With Boltzmann equation in r²SCAN+rVV10, we obtain for orthorhombic cesium mercury selenide Cs2Hg3Se4 (Ibam, No. 72) (temperature: 300) a mode-averaged phonon linewidth normalized by frequency at room temperature in r2SCAN with van der Waals corrections of 8.2 %.